Computed values

r2SCAN+U predicts that trigonal KTlWF6 (P-31c, no. 163) has a mh (∥ ab) of 6.5 mₑ and a mh* along c of 4.8 mₑ.